DFT results

compound	symmetry	case	method	remark	result
SrB$_{4}$S$_{7}$	Pmn2$_{1}$	(110)-oriented surface, top layer B, then S, from the bulk band edges	DFT-HSE06	-	valence band maximum below the vacuum level 6.75 eV
IrSi/CdSe(000$\bar{1}$) interface	-	-	DFT-r2SCAN	-	interfacial energy γ 1.58 J/m2
MgSrSSe	R3m	-	DFT-HSE06	-	calculated band gap E$_{g}$ 3.40 eV
Pt$_{3}$Ni$_{3}$Mo	P6$_{3}$/m	-	DFT-r2SCAN	-	interband contribution to ε$_{2}$ at 0.5 eV 115; interband contribution to ε$_{2}$ at 0.75 eV 112; interband contribution to ε$_{2}$ at 1 eV 77; interband contribution to ε$_{2}$ at 1.25 eV 62; interband contribution to ε$_{2}$ at 1.5 eV 48; interband contribution to ε$_{2}$ at 2 eV 37
SnSeS	P2/m	-	r²SCAN+D3(BJ)	-	lowest zone-center optical phonon frequency (negative if imaginary) 69.16 cm⁻¹
amorphous Ge30In18Te52	-	-	r²SCAN+rVV10	a learned potential made the glass; its conductivities tend to be high	Cahill-Pohl minimum thermal conductivity at 300 K 0.29 W/(m K); high-T Cahill-Watson-Pohl minimum thermal conductivity 0.30 W/(m K); longitudinal sound velocity 2.59 km/s; shear sound velocity 1.39 km/s
nickel tantalate	Pbcn	-	r²SCAN+U	-	hole effective mass along c 1.8 mₑ; b-axis hole effective mass 10 mₑ; a-axis hole mass m$_{h}$,a 11 mₑ
PtAsSe$_{4}$	C2/m	-	r²SCAN+rVV10	-	bulk modulus B$_{0}$ 35 GPa
AuIrCa$_{2}$N	P4/mmm	-	DFT-r2SCAN	-	bulk modulus B$_{0}$ 93 GPa
Zn$_{4}$RhLa	F$\bar{4}$3m	-	DFT-r2SCAN	-	electron effective mass 0.41 mₑ
GaYS$_{3}$	Ama2	vacancy on the gallium sublattice	r²SCAN+rVV10 with HSE06 band edges	further charges may be stable	free-to-bound emission linewidth at 300 K (electron capture in charge state 0) 0.50 eV
rhombohedral Cd₅SSeTe₃	No. 160	-	DFT-PBEsol	-	lowest zone-center optical phonon frequency (negative if imaginary) 20.89 cm⁻¹